Crystal; Space group; Method; Result
MgGaSn; P-1, no. 2; r2SCAN meta-GGA; "number of 4s electrons per gallium atom in filled states 1.4; barycentre of the filled part of the Ga 4s band referenced to the Fermi energy -6.30 eV; number of 4p electrons per gallium atom in filled states 2.6; barycentre of the filled part of the Ga 4p band referenced to the Fermi energy -3.31 eV; number of 5s electrons per tin atom in filled states 1.5; barycentre of the filled part of the Sn 5s band referenced to the Fermi energy -7.15 eV"
Ba3InAs3; Cmce, no. 64; r2SCAN+rVV10; "number of 5p electrons per barium atom in filled states 6.0; mean energy of the filled barium 5p states measured from the valence band edge -13.18 eV; number of 5s electrons per indium atom in filled states 1.1; mean energy of the filled indium 5s states measured from the valence band edge -5.93 eV; number of 5p electrons per indium atom in filled states 2.0; number of 4s electrons per arsenic atom in filled states 1.7"
Sc4RuBi; C2/c, no. 15; r2SCAN meta-GGA; "number of 6p electrons per bismuth atom in filled states 4.1; barycentre of the filled part of the Bi 6p band referenced to the Fermi energy -3.14 eV"
Ba2PdIr3O12; R-3m; r2SCAN meta-GGA; "number of 5p electrons per barium atom in filled states 5.9; barycentre of the filled part of the Ba 5p band referenced to the Fermi energy -12.41 eV; number of 4d electrons per palladium atom in filled states 7.9; barycentre of the filled part of the Pd 4d band referenced to the Fermi energy -3.84 eV; number of 5d electrons per iridium atom in filled states 6.2; barycentre of the filled part of the Ir 5d band referenced to the Fermi energy -4.49 eV"
RbK3Na2I6; C2/m, no. 12; r2SCAN+rVV10; "number of 4p electrons per rubidium atom in filled states 6.0; mean energy of the filled rubidium 4p states measured from the valence band edge -9.33 eV; number of 3p electrons per potassium atom in filled states 6.0; mean energy of the filled potassium 3p states measured from the valence band edge -12.38 eV; number of 5p electrons per iodine atom in filled states 5.7; mean energy of the filled iodine 5p states measured from the valence band edge -0.68 eV"
C8H30N4O24Sc2; P-1, no. 2; r2SCAN+rVV10; "number of 2p electrons per nitrogen atom in filled states 1.8; mean energy of the filled nitrogen 2p states measured from the valence band edge -7.82 eV; number of 1s electrons per hydrogen atom in filled states 0.6; mean energy of the filled hydrogen 1s states measured from the valence band edge -5.55 eV; number of 3d electrons per scandium atom in filled states 1.1; mean energy of the filled scandium 3d states measured from the valence band edge -3.14 eV"
La4RhZn3; P4/mmm, no. 123; r2SCAN meta-GGA; "number of 3d electrons per zinc atom in filled states 9.9; barycentre of the filled part of the Zn 3d band referenced to the Fermi energy -7.17 eV"
PdAgSb6; C2/m, no. 12; r2SCAN+rVV10; "number of 5p electrons per antimony atom in filled states 3.3; barycentre of the filled part of the Sb 5p band referenced to the Fermi energy -3.24 eV"
C5H4CdN10; P-1, no. 2; r2SCAN+rVV10; "number of 1s electrons per hydrogen atom in filled states 0.6; mean energy of the filled hydrogen 1s states measured from the valence band edge -6.49 eV"
Y2Ni3Ge2; C2/m; r2SCAN meta-GGA; "number of 4d electrons per yttrium atom in filled states 2.2; barycentre of the filled part of the Y 4d band referenced to the Fermi energy -2.33 eV; number of 3d electrons per nickel atom in filled states 8.9; barycentre of the filled part of the Ni 3d band referenced to the Fermi energy -1.81 eV; number of 4s electrons per germanium atom in filled states 1.4; barycentre of the filled part of the Ge 4s band referenced to the Fermi energy -9.15 eV"
TlCrP2Se7; C2, no. 5; r2SCAN+rVV10; "number of 4p electrons per selenium atom in filled states 4.4; mean energy of the filled selenium 4p states measured from the valence band edge -2.48 eV"
Nb4Co4Si7; I4/mmm, no. 139; r2SCAN meta-GGA; "number of 4d electrons per niobium atom in filled states 4.4; barycentre of the filled part of the Nb 4d band referenced to the Fermi energy -2.81 eV; number of 3d electrons per cobalt atom in filled states 8.0; barycentre of the filled part of the Co 3d band referenced to the Fermi energy -2.36 eV; number of 3p electrons per silicon atom in filled states 2.8; barycentre of the filled part of the Si 3p band referenced to the Fermi energy -4.54 eV"